{"compound": "Ba3Ca7", "space_group": "C2/m, No. 12", "method": "r2SCAN meta-GGA", "stiffness coefficient c11 [GPa]": 18.4, "stiffness coefficient c12 [GPa]": 12.7, "stiffness coefficient c13 [GPa]": 8.7, "stiffness coefficient c22 [GPa]": 17.4, "stiffness coefficient c23 [GPa]": 11.1, "stiffness coefficient c33 [GPa]": 20.7}
{"compound": "PtGe2", "space_group": "P21/c", "method": "r2SCAN meta-GGA", "stiffness coefficient c11 [GPa]": 171, "stiffness coefficient c12 [GPa]": 120, "stiffness coefficient c13 [GPa]": 78.4, "stiffness coefficient c22 [GPa]": 194, "stiffness coefficient c23 [GPa]": 104, "stiffness coefficient c33 [GPa]": 168}
{"compound": "CaFeAl11", "space_group": "C2/m", "method": "r2SCAN meta-GGA", "stiffness coefficient c46 [GPa]": -4.0}
{"compound": "HfCo2SiB", "space_group": "I4mm, No. 107", "method": "r2SCAN meta-GGA", "stiffness coefficient c11 [GPa]": 388, "stiffness coefficient c12 [GPa]": 165, "stiffness coefficient c13 [GPa]": 150, "stiffness coefficient c33 [GPa]": 365, "stiffness coefficient c44 [GPa]": 162, "stiffness coefficient c66 [GPa]": 189}
{"compound": "Zr2NbC2", "space_group": "C2/m, No. 12", "method": "r2SCAN meta-GGA", "stiffness coefficient c44 [GPa]": 82.2, "stiffness coefficient c55 [GPa]": 122, "stiffness coefficient c66 [GPa]": 110, "stiffness coefficient c15 [GPa]": 38.9, "stiffness coefficient c25 [GPa]": 15.5, "stiffness coefficient c35 [GPa]": -15.7}
{"compound": "monoclinic UMo5O16", "method": "r²SCAN+U", "stiffness coefficient c11 [GPa]": 298, "stiffness coefficient c12 [GPa]": 68.7, "stiffness coefficient c13 [GPa]": 81.3, "stiffness coefficient c22 [GPa]": 175, "stiffness coefficient c23 [GPa]": 55.1, "stiffness coefficient c33 [GPa]": 281}
{"compound": "IrTa(PO4)3", "space_group": "P1, No. 1", "method": "r2SCAN meta-GGA", "stiffness coefficient c45 [GPa]": -2.0, "stiffness coefficient c46 [GPa]": 1.8, "stiffness coefficient c56 [GPa]": -9.9}
{"compound": "Ta6S", "space_group": "C2/c, No. 15", "method": "r2SCAN meta-GGA", "stiffness coefficient c44 [GPa]": 70.5, "stiffness coefficient c55 [GPa]": 106, "stiffness coefficient c66 [GPa]": 88.2, "stiffness coefficient c15 [GPa]": 5.2, "stiffness coefficient c25 [GPa]": -8.0, "stiffness coefficient c35 [GPa]": -7.4}
{"compound": "Ba3Cu2O4F2", "space_group": "I4/mmm", "method": "r2SCAN meta-GGA", "stiffness coefficient c11 [GPa]": 178, "stiffness coefficient c12 [GPa]": 78.8, "stiffness coefficient c13 [GPa]": 51.1, "stiffness coefficient c33 [GPa]": 144, "stiffness coefficient c44 [GPa]": 31.3, "stiffness coefficient c66 [GPa]": 68.9}
{"compound": "AuRhSnSe3", "space_group": "Cmcm", "method": "r2SCAN meta-GGA", "stiffness coefficient c44 [GPa]": 17.0, "stiffness coefficient c55 [GPa]": 27.2, "stiffness coefficient c66 [GPa]": 16.2}
{"compound": "BaVO3", "space_group": "P1, No. 1", "method": "r²SCAN+U", "stiffness coefficient c11 [GPa]": 228, "stiffness coefficient c12 [GPa]": 78.3, "stiffness coefficient c13 [GPa]": 53.7, "stiffness coefficient c22 [GPa]": 240, "stiffness coefficient c23 [GPa]": 53.8, "stiffness coefficient c33 [GPa]": 249}
{"compound": "LaMgSnBi", "space_group": "Pmmm, No. 47", "method": "r²SCAN+rVV10", "stiffness coefficient c11 [GPa]": 100, "stiffness coefficient c12 [GPa]": 43.2, "stiffness coefficient c13 [GPa]": 39.3, "stiffness coefficient c22 [GPa]": 72.6, "stiffness coefficient c23 [GPa]": 40.9, "stiffness coefficient c33 [GPa]": 74.7}
{"compound": "C40H24S2", "space_group": "P-1, No. 2", "method": "r²SCAN+rVV10", "stiffness coefficient c45 [GPa]": -1.5, "stiffness coefficient c46 [GPa]": -0.8, "stiffness coefficient c56 [GPa]": 0.2}
{"compound": "Sr2Pt2Ga", "space_group": "C2/c", "method": "r2SCAN meta-GGA", "stiffness coefficient c44 [GPa]": 30.2, "stiffness coefficient c55 [GPa]": 39.3, "stiffness coefficient c66 [GPa]": 38.4, "stiffness coefficient c15 [GPa]": -9.0, "stiffness coefficient c25 [GPa]": 2.8, "stiffness coefficient c35 [GPa]": -9.7}
{"compound": "Cr3O5", "space_group": "C2/c, No. 15", "method": "r²SCAN+U", "stiffness coefficient c11 [GPa]": 328, "stiffness coefficient c12 [GPa]": 135, "stiffness coefficient c13 [GPa]": 147, "stiffness coefficient c22 [GPa]": 413, "stiffness coefficient c23 [GPa]": 133, "stiffness coefficient c33 [GPa]": 376}
{"compound": "Ca2Pd4InSn3", "space_group": "P-4m2, No. 115", "method": "r2SCAN meta-GGA", "stiffness coefficient c11 [GPa]": 104, "stiffness coefficient c12 [GPa]": 59.5, "stiffness coefficient c13 [GPa]": 83.0, "stiffness coefficient c33 [GPa]": 121, "stiffness coefficient c44 [GPa]": 13.8, "stiffness coefficient c66 [GPa]": 19.8}
{"compound": "ZnFe(CO3)2", "space_group": "P-1, No. 2", "method": "r²SCAN+U", "stiffness coefficient c11 [GPa]": 266, "stiffness coefficient c12 [GPa]": 109, "stiffness coefficient c13 [GPa]": 82.8, "stiffness coefficient c22 [GPa]": 246, "stiffness coefficient c23 [GPa]": 83.2, "stiffness coefficient c33 [GPa]": 154}
{"compound": "CrSn2O5", "space_group": "P-1, No. 2", "method": "r²SCAN+U", "stiffness coefficient c44 [GPa]": 64.6, "stiffness coefficient c55 [GPa]": 62.6, "stiffness coefficient c66 [GPa]": 61.8, "stiffness coefficient c14 [GPa]": 21.3, "stiffness coefficient c15 [GPa]": 25.9, "stiffness coefficient c16 [GPa]": -11.8}
{"compound": "CrFe3P4", "space_group": "Pm, No. 6", "method": "r2SCAN meta-GGA", "stiffness coefficient c46 [GPa]": 11.4}
{"compound": "MnAlW2O8", "space_group": "Pc", "method": "r²SCAN+U", "stiffness coefficient c46 [GPa]": 4.5}
{"compound": "LaCuMgTe3", "space_group": "P21/m", "method": "r²SCAN+rVV10", "stiffness coefficient c44 [GPa]": 25.1, "stiffness coefficient c55 [GPa]": 24.9, "stiffness coefficient c66 [GPa]": 31.9, "stiffness coefficient c15 [GPa]": -4.1, "stiffness coefficient c25 [GPa]": -2.4, "stiffness coefficient c35 [GPa]": -5.7}
{"compound": "Mg2RuSi2", "space_group": "C2/m, No. 12", "method": "r2SCAN meta-GGA", "stiffness coefficient c11 [GPa]": 157, "stiffness coefficient c12 [GPa]": 66.9, "stiffness coefficient c13 [GPa]": 67.7, "stiffness coefficient c22 [GPa]": 176, "stiffness coefficient c23 [GPa]": 59.2, "stiffness coefficient c33 [GPa]": 187}
{"compound": "RhIr2Pt2", "space_group": "C2/m, No. 12", "method": "r2SCAN meta-GGA", "stiffness coefficient c11 [GPa]": 524, "stiffness coefficient c12 [GPa]": 234, "stiffness coefficient c13 [GPa]": 195, "stiffness coefficient c22 [GPa]": 484, "stiffness coefficient c23 [GPa]": 235, "stiffness coefficient c33 [GPa]": 510}
{"compound": "(C4H10O2N)Cl·H2O", "space_group": "P1", "method": "r²SCAN+rVV10", "stiffness coefficient c11 [GPa]": 34.0, "stiffness coefficient c12 [GPa]": 9.7, "stiffness coefficient c13 [GPa]": 13.2, "stiffness coefficient c22 [GPa]": 22.2, "stiffness coefficient c23 [GPa]": 8.8, "stiffness coefficient c33 [GPa]": 28.1}